First-principles data

1. Bi₂Ge₂Se₅ (space group P3̄m1, No. 164): HSE06 with spin–orbit coupling intrinsic a-axis thermopower at 300 K -83 uV/K, c-axis Seebeck coefficient α_c (undoped, T = 300 K) 389 uV/K, c-axis Seebeck coefficient α_c (undoped, T = 600 K) 429 uV/K, c-axis Seebeck coefficient α_c (undoped, T = 900 K) 379 uV/K
2. ordered Hf₀.₅Zr₀.₅Os (space group Fm3̄m, No. 225), spin-orbit: if heavy: the bands' velocities (r2SCAN, with PBEsol's spin-orbit correction) ħω_p (r2SCAN, incl. any SOC correction) 3.96 eV